compound	symmetry	case	method	remark	result
hexagonal Ga2Ni3Mg	P6_3/mmc, hexagonal	-	r2SCAN	-	product of resistivity and electron mean free path along the least favourable axis 18.6 ×10⁻¹⁶ Ω m²
trigonal In2Pd3Mg	P-3m1, trigonal	-	r2SCAN	-	Pd 4d PDOS per atom integrated over occupied states 9.5; centroid of the occupied Pd 4d PDOS (EF = 0) -3.25 eV; In 5s PDOS per atom integrated over occupied states 1.1; centroid of the occupied In 5s PDOS (EF = 0) -6.54 eV; In 5p PDOS per atom integrated over occupied states 2.3; centroid of the occupied In 5p PDOS (EF = 0) -3.50 eV
amorphous In2O3-SnO2-Ga2O3-ZnO (molar ratio 21.2:37:15.8:26)	-	-	r2SCAN+rVV10	a learned potential made the glass	average Born effective charge of Ga 2.98 e; average Born effective charge of In 3.28 e; average Born effective charge of O -2.09 e; average Born effective charge of Sn 4.01 e; average Born effective charge of Zn 2.20 e
In(101) [I4/mmm] grown on Pm(0001) [P6_3/mmc]	-	-	r2SCAN+rVV10	-	work of separation (WoS) 2.19 J/m²; smallest cross-interface atomic separation 3.20 Å; work function of In minus that of Pm 0.579 eV
Cs3TiBr6	C2/c	-	r2SCAN+U+rVV10	-	m*h,b 13 m_0; hole eff. mass (11° from [10−1]) 15 m_0; hole eff. mass (8° from [101]) 32 m_0
tetragonal AlCd2NaS4	I-42m, tetragonal	-	r2SCAN	-	average volume per atom 24.0 A^3/atom
Sr2MgPd4P3	P-4m2	-	r2SCAN	-	electronic DOS at the Fermi energy 0.48 per eV per atom
rhombohedral Sn2CuSeS3	R-3m, rhombohedral	Sn-119 Mossbauer data	r2SCAN	-	⟨δ⟩ relative to CaSnO3 or SnO2 2.13 mm/s
monoclinic CuSr3Sb2O9	C2/m, monoclinic	-	r2SCAN	-	ΔHf -2.18 eV per atom
rhombohedral ErTlSe2	R-3m, rhombohedral	-	HSE06	-	Sa (undoped, 900 K) 164 μV K⁻¹; intrinsic Seebeck coefficient along the c axis at 900 K 576 μV K⁻¹
NbIrGe	Pnma	(112) surface	r2SCAN	-	surface energy 1.90 J/m²
MgP2N4	I-42d	-	r2SCAN	-	magnetization M 0.00 Bohr magnetons per atom
orthorhombic CaCl2·2H2O	Pbcn, orthorhombic	-	r2SCAN+rVV10	-	stiffness coefficient c11 35.7 GPa; stiffness coefficient c12 17.1 GPa; stiffness coefficient c13 9.9 GPa; stiffness coefficient c22 24.1 GPa; stiffness coefficient c23 7.8 GPa; stiffness coefficient c33 34.4 GPa
tetragonal LiY5S8	I-4, tetragonal	-	PBEsol	-	elastic constant C33 160.2 GPa; elastic constant C44 39.41 GPa; frequency of the highest optical mode at Γ in the computed cell 315.5 cm-1; Poisson's ratio from the Hill-averaged bulk and shear moduli 0.264; longitudinal wave speed cL in a polycrystal 5.689 km s⁻¹; polycrystalline transverse sound velocity 3.223 km s⁻¹
tetragonal Ga10PtLa2	I4/mmm, tetragonal	-	PBEsol	-	average volume per atom 19.1 A^3/atom
RbMgUTe3	P21/m	-	r2SCAN+rVV10 shifted to the HSE06 gap	-	theoretical absorption threshold measured from the band-gap energy 0.02 eV; direct optical absorption onset E_onset at 10 μm⁻¹ 1.44 eV; direct contribution to the absorption coefficient at 589 nm 4.2 per μm; ideal PCE at 0.5 μm absorber thickness (direct transitions only) 27.8 %
monoclinic MgMn3P4O14	P2_1/c, monoclinic	-	HSE06	-	magnitude of the largest Mn magnetic moment within atomic spheres 4.23 μ_B
trigonal TiFe2Sr3O9	P-3m1, trigonal	-	r2SCAN+U	-	principal component of the electric field gradient at the iron site 0.15 ×10²¹ V/m²; quadrupole asymmetry parameter for iron 0.00; principal component of the electric field gradient at the titanium site -0.12 ×10²¹ V/m²; quadrupole asymmetry parameter for titanium 0.00; magnitude of CQ(Ti) 0.721 MHz; highest ν_NQR(Ti) 0.155 MHz
Ga(111) [Cmce] grown on PbS(110) [Fm-3m]	-	-	r2SCAN+rVV10	-	smallest cross-interface atomic separation 2.33 Å
VN2F4	P-1	-	vdW-DF2	-	lowest zone-center optical phonon frequency (negative if imaginary) 37.73 cm-1
orthorhombic ZnEuSrTe3	Cmcm, orthorhombic	-	r2SCAN+rVV10	-	Eu magnetic moment 6.89 μ_B
orthorhombic GaNb5	Cmmm, orthorhombic	-	r2SCAN	-	Nb 4d projected DOS at the Fermi level (states/eV per Nb atom) 0.84; Ga 4s projected DOS at the Fermi level (states/eV per Ga atom) 0.028; Ga 4p projected DOS at the Fermi level (states/eV per Ga atom) 0.28
tetragonal Al3Mn4V	P4/mmm, tetragonal	-	r2SCAN	-	modulus of rigidity (G) 65.5 GPa; Young's modulus 159 GPa; negative ratio of transverse to axial strain 0.22; mass density 5.20 g/cm3; bulk modulus B 93.0 GPa; universal elastic anisotropy index 2.8
tetragonal ZrSc2Si2	P4/mbm, tetragonal	-	r2SCAN	-	intraband plasma frequency 2.79 eV; vF,rms 2.84 ×10⁵ m/s; ρλ 19.1 ×10⁻¹⁶ Ω m²; lowest plasma frequency ωp 2.69 eV; Drude plasma energy (maximum over directions) 2.97 eV; resistivity scaling figure of merit ρλ for the best axis 16.5 ×10⁻¹⁶ Ω m²
tetragonal Ag4Y5Ca	P4/mmm, tetragonal	-	r2SCAN	metallic, and in good metals electrons carry most of the heat	B/G 2.09; longitudinal sound velocity 3.93 km s⁻¹; transverse acoustic velocity 2.12 km s⁻¹; Debye-averaged speed of sound 2.37 km s⁻¹; Debye temperature (ΘD) 236 K; κph,min 0.51 W/mK
KPbCrCl6	P312	-	r2SCAN+U+rVV10	-	average volume per atom 29.1 A^3/atom
kyawthuite (bismuth antimonate)	-	-	r2SCAN	-	theoretical bandgap energy 3.32 eV
tetragonal Zr3HfO8	I-42m, tetragonal	Hf self-interstitial	r2SCAN with HSE06 band edges	further charges may be stable	number of unpaired electrons in the +4 charge state 0.00; number of unpaired electrons in the +3 charge state 1; number of unpaired electrons in the +2 charge state 0.00; number of unpaired electrons in the +1 charge state 1; number of unpaired electrons in the 0 charge state 0.00
triclinic Ge4Se3S	P-1, triclinic	-	r2SCAN+rVV10	-	pressure coefficient dω/dp of the highest optical phonon 0.6 cm-1/GPa; mode Grüneisen parameter of the highest-frequency phonon 0.06; minimum mode Grüneisen parameter for frequencies at or above 50 cm-1 -0.26; bulk modulus B 26 GPa
orthorhombic Sn2ZnO5	Cmcm, orthorhombic	Sn-119 Mossbauer data	r2SCAN	-	Sn isomer shift relative to CaSnO3 or SnO2 0.14 mm/s; quadrupole splitting ΔEQ of Sn 0.34 mm/s; principal component of the electric field gradient at the tin site -4.10 ×10²¹ V/m²; quadrupole asymmetry parameter for tin 0.19
tetragonal MnLaNP	P4/nmm, tetragonal	+3% biaxial strain parallel to (001), zero out-of-plane strain	r2SCAN	doubtful	mL (most magnetic element) 0.010 μ_B; E_strained − E_unstrained 29.47 meV per atom; mean in-plane stress (negative in compression) 9.697 GPa
ε-Cu3Sn	Cmcm	-	r2SCAN	-	one-dimensional rms displacement of Cu atoms at 298 K 0.104 Å; one-dimensional rms displacement of Sn atoms at 298 K 0.086 Å